DFT results

Task: estimate the r²SCAN+rVV10 result for rutile-structured TiO2(110) covered by Co(0001).
Answer: interfacial distance 1.55 Å

Q: What does r²SCAN+rVV10 give for Co(0001) on MoO2(010) (tugarinovite structure)?
A: The interfacial distance is 1.47 Å.

Task: estimate the r²SCAN+rVV10 result for NaCl(001) covered by W(110).
Answer: interfacial distance 2.98 Å

Q: What does r²SCAN+rVV10 give for Al(111) on AlF3(11−20) (rhombohedral trifluoride structure)?
A: The interfacial distance is 2.71 Å.

Task: estimate the r²SCAN+rVV10 result for La2SiO5(−101) covered by Cu(001).
Answer: interfacial distance 1.83 Å

Q: What does r²SCAN+rVV10 give for Y(0001) on ZrO2(001) (tetragonal zirconia structure)?
A: The interfacial distance is 1.38 Å.

Q: What does r²SCAN+rVV10 give for Ta2O5(110) covered by Ir(001)?
A: The interfacial distance is 2.07 Å.

Task: estimate the r²SCAN+rVV10 result for CaF2(111) covered by Cr(110).
Answer: interfacial distance 1.83 Å

Task: estimate the r²SCAN+rVV10 result for MgSiN2(100) covered by Li(110).
Answer: interfacial distance 1.56 Å

Q: What does r²SCAN+rVV10 give for HfC(110) covered by NiAl(110)?
A: The interfacial distance is 2.07 Å.